## Ni2PtCoSi4 (space group Pm)
SevenNet-0 (machine-learned potential) results
conventional cell volume: 102.7 Å³
number of atoms in the cell: 8

## Ba4TeSeH4 (space group Cmmm)
DFT (PBEsol) results
conventional cell volume (Z = 2): 489.9 Å³

## BiIn2Te (space group Cmcm)
DFT (PBEsol) results
conventional cell volume: 515.9 Å³
number of atoms in the cell: 16

## Cd3InGaGeO8 (space group Cm)
MACE-MPA-0 (machine-learned potential) results
conventional cell volume: 374.8 Å³
number of atoms in the cell: 28

## rhombohedral lanthanum ferrite
N12 results
remark: doubtful
conventional cell volume (hexagonal axes, Z = 6): 330.3 Å³

## La4Se3OAt4 (space group Cm)
HSE06+D3(BJ) results
conventional cell volume (24 atoms): 836.4 Å³

## Hg2Cd2STe3 (space group Pmm2)
PET-OMAD-S (machine-learned potential) results
conventional cell volume: 255.0 Å³
number of formula units Z: 1

## Hf2GePtS8 (space group C2/m)
DFT (PBEsol) results
conventional cell volume: 495.9 Å³
number of atoms in the cell: 24